DFT results

calcium bismuth selenide (Ca$_{2}$Bi$_{2}$Se$_{5}$) (#164), free holes by HSE06 + SOC -> max. power factor/τ (T = 300 K) 2.4 ×10¹⁰ W/(m K² s), max. power factor/τ (T = 600 K) 4.8 ×10¹⁰ W/(m K² s)
ZrO$_{1.45}$N$_{0.36}$ on Ge by dielectric-dependent PBE0 (remark: a learned potential made the glass; this method failed its lab check) -> calculated energy gap of the insulator 4.139 eV
cesium magnesium bromide (Cs$_{4}$MgBr$_{6}$) (#167) by DD-RSH-CAM with spin-orbit coupling -> calculated band-gap energy 7.0 eV
La-Ni-Sn compound La$_{3}$Ni$_{2}$Sn$_{3}$ (#63) by r2SCAN meta-GGA -> resistivity × MFP, worst axis 49.7 ×10⁻¹⁶ Ω m²
Pm-3m YPt3(110) on F-43m InSb(110) by r2SCAN+rVV10 (remark: this method failed a lab check: work of separation) -> work per unit area to separate the interface into two free surfaces 2.71 J/m²
La-Rh-Ag-Au compound La$_{4}$RhAgAu$_{2}$ (#166) by r2SCAN meta-GGA -> R(450 nm) 50 %, R(550 nm) 52 %, R(633 nm) 51 %, R(650 nm) 50 %
SrCuSeF (P4/nmm), Cu vacancy by HSE06 hybrid DFT -> (-/0) thermodynamic transition level above the valence band edge 0.11 eV, (-/0) thermodynamic transition level below the conduction band edge 2.38 eV
RbHoO$_{2}$(0001) (R$\bar{3}$m) deposited on HfO$_{2}$(101) (P4$_{2}$/nmc) by r2SCAN+rVV10 -> work per unit area to separate the interface into two free surfaces 0.263 J/m², shortest nearest-neighbour distance across the interface 3.31 Å, interface dipole (ID) -0.749 eV
spinel iron orthogermanate by r2SCANh -> E$_{f}$ -1.7 eV atom⁻¹
scandium zinc titanium oxide (Sc$_{2}$ZnTiO$_{6}$) (#148) by DFT (PBEsol) -> softest optical mode frequency at q = 0 (negative if unstable) 118.9 cm⁻¹, mean clamped-ion dielectric constant 5.421, orientationally averaged refractive index in the long-wavelength limit 2.328, n$_{e}$ − n$_{o}$ 0.046
cesium niobium oxide (Cs$_{3}$NbO$_{4}$) (#44) by BLYP -> conduction-band effective mass 0.55 m_0
PtPdAuBi (F-43m), Pb substituting for Bi, 1 in 8 by MS-B86bl (remark: doubtful: it includes the strain energy of another functional's geometry) -> ΔE$_{sub}$ 0.1 eV
Cd$_{3}$PCl$_{3}$ (#164) by GW (G0W0 from r2SCAN) -> calculated minimum direct energy gap 3.54 eV, VBM quasiparticle weight Z 0.77, quasiparticle weight at the conduction band minimum 0.82, calculated E$_{g}$^SOC 3.39 eV, calculated minimum direct band gap with spin-orbit coupling 3.52 eV; vs experiment: Cd3PCl3 (phase not stated): optical gap = 2.7 eV (UV-visible absorption)
Rb2NaScI6 (Fm-3m) by r2SCAN+rVV10 -> NN Sc–I separation 2.86 Å, NN Na–I separation 3.05 Å, NN Rb–I separation 4.18 Å
Tl$_{2}$HfCl$_{4}$I$_{2}$ (#12) by DFT (PBEsol) -> atomic volume 31 Å^3/atom
silver copper fluoride (Ag$_{3}$CuF$_{6}$) (#148) by r2SCAN meta-GGA -> electron mass m* in the basal (ab) plane 15 m_0, electron effective mass along the c axis 36 m_0
Pb3ZnSeTe3 (P3m1) by r2SCAN meta-GGA -> atomic volume 39 Å^3/atom
C14H18N12O8Zn (P-1) by r2SCAN+rVV10 -> mean Bader effective charge Q$_{B}$ of Zn 1.40 e, mean Bader effective charge Q$_{B}$ of C 0.78 e, mean Bader effective charge Q$_{B}$ of O -1.26 e, mean Bader effective charge Q$_{B}$ of N -0.70 e, mean Bader effective charge Q$_{B}$ of H 0.35 e
Ba$_{2}$BiCmO$_{6}$ (#14) by r2SCAN meta-GGA (remark: without LO-TO splitting) -> maximum zone-center phonon frequency (no LO-TO splitting) 616 cm⁻¹
gadolinium polonide (#187) by r2SCAN+rVV10 -> DOS at the Fermi level 0.13 per eV per atom
Cu$_{2}$Ga$_{2}$TeS$_{3}$ (#5) by r2SCAN meta-GGA (remark: without LO-TO splitting) -> maximum zone-center phonon frequency (no LO-TO splitting) 336 cm⁻¹
chromium triiodide (#12) by r2SCAN+U+rVV10 -> net moment μ$_{net}$ of the free-standing layer 3 μB per formula unit, layer height h from lowest to highest nucleus 3.15 Å, relaxation strain of the exfoliated layer 0.0 %, repeat distance per layer in the bulk 6.67 Å, distance of closest approach between atoms of different layers 4.14 Å
Sb$_{4}$Se$_{3}$S$_{3}$ (#11), n-type conduction by HSE06 + SOC -> thermopower at 600 K for a doping level of 1e+18 cm⁻³ -558 uV/K, thermopower at 600 K for a doping level of 1e+19 cm⁻³ -360 uV/K, thermopower at 600 K for a doping level of 1e+20 cm⁻³ -168 uV/K, thermopower at 600 K for a doping level of 1e+21 cm⁻³ -43 uV/K
Mg-La-Pt-In compound MgLaPtIn$_{3}$ (#51) by r2SCAN meta-GGA -> a-axis length 8.360 Å, b 4.400 Å, unit-cell parameter c 7.564 Å, ρ$_{calc}$ 8.387 g/cm3, average distance from each atom to its closest neighbor 2.811 Å, shortest center-to-vertex distance in the Mg coordination polyhedron 2.598 Å
magnesium hexafluoroarsenate (#2) by r2SCAN+rVV10 -> second-order elastic constant C$_{11}$ 51.5 GPa, second-order elastic constant C$_{12}$ 15.9 GPa, second-order elastic constant C$_{13}$ 9.1 GPa, second-order elastic constant C$_{22}$ 83.8 GPa, second-order elastic constant C$_{23}$ 17.1 GPa, second-order elastic constant C$_{33}$ 39.3 GPa
Rh2O3(II)-type indium oxide, biaxially strained by +4.5% in the (001) plane by r2SCAN+D3(BJ)-ATM (remark: doubtful) -> static dielectric constant ε$_{0}$ 17
Sr-Mg-Ga-Al compound SrMgGaAl$_{2}$ (#44) by MS0 -> N(E) within ~0.2 eV of E$_{F}$ 0.247 states/eV per atom
FeCuAl (P4/nmm), (100) surface, 7.3 Å film by r2SCAN meta-GGA -> E$_{surf}$ 2.0 J/m²
cubic strontium manganite by r2SCAN+U -> NN Mn–O separation 1.90 Å, NN Sr–O separation 2.69 Å
yttrium gold silicide (Y$_{3}$Au$_{2}$Si$_{4}$) (#12) by r2SCAN meta-GGA -> atomic volume 20 Å^3/atom
AsN$_{4}$S$_{4}$F$_{5}$ (#11) by r2SCAN+rVV10 -> avg. Bader vol. (As) 5.4 Å³, avg. Bader vol. (N) 14.9 Å³, avg. Bader vol. (S) 18.1 Å³, avg. Bader vol. (F) 15.4 Å³
calcium azide (#70), n-type conduction by r2SCAN + SOC -> peak relaxation-time-normalized power factor at 300 K with S at least 100 μV K⁻¹ in absolute value 4.7 ×10¹⁰ W/(m K² s), peak relaxation-time-normalized power factor at 600 K with S at least 100 μV K⁻¹ in absolute value 16 ×10¹⁰ W/(m K² s)